At the r2SCAN+rVV10 level, Pb3SnSTe3 (R3m) (+1% uniaxial deformation along [0001]) shows a V/N of 31.5 Å³ per atom. At the r2SCAN+U shifted to the HSE06 gap level, FrMn(SeO4)2 (C2/m) shows a principal refractive index at 589 nm (16° from a) of 1.71, a n_b(589 nm) of 1.81 and a refractive index (589 nm, 12° from c) of 1.82. According to PET-OMAD-S (machine-learned potential), Ag5Al (P4/mmm) (+0.75% uniaxial deformation along [100]) has a lowest Γ-point phonon frequency excluding acoustic modes (imaginary reported as negative) of 56.10 cm⁻¹. According to LDA, TaZr2S2Se4 (P3m1) (on the lattice of TaMo2S2Se4) has an average DOS within approximately ±0.2 eV of the Fermi level of 0.596 states/eV per atom. At the r2SCAN+rVV10 level, Na2TlCl3 (Pmc21) shows an energy above the ground-state hull of 59 meV/atom, a cohesive energy (E_coh) of 3.20 eV atom⁻¹, a crystallographic density D_x of 3.95 g/cm³ and a formation energy E_f calculated with spin–orbit coupling (SOC) of -1.748 eV atom⁻¹. At the r²SCAN level, La2RuIrGe4 (Amm2) shows a bare conduction-electron plasma energy E_p of 4.21 eV, a minimum unscreened ħω_p over polarizations of 2.47 eV, a lowest plasmon excitation energy of 15.17 eV, a plasmonic quality factor −ε_1/ε_2 at 633 nm of 0.10, a solar energy absorption of an opaque layer of 45 % and a visible transmittance T_vis at a film thickness of 10 nm of 35 %. At the r²SCAN level, LaMn2C2 (I4/mmm) shows a slope of ln(magnetic moment) vs. ln(volume) of 1.31 and a bulk modulus of 141 GPa. At the r²SCAN level, Mo3MnB3 (Cmcm) shows a maximum ρλ over the transport axes of 16.8 ×10⁻¹⁶ Ω m² and a transport spin polarization of -28 %. At the r²SCAN level, CrFeGe2 (P21) shows a net spin moment of 1.01 μ_B/atom. According to r2SCAN+rVV10, C3H6AgClN4 (Pnma) has an electron band mass of 3.80 m0. According to OFR2, MgCdSeTe (R3m) has an electron band mass of 0.14 m0. According to r2SCAN+U shifted to the HSE06 gap, Rb2KMoO4 (C2) has a n_b(589 nm) of 1.82, a refractive index for 589 nm light polarised parallel to the a-axis of 1.84 and a refractive index at 589 nm normal to the ab plane of 1.90.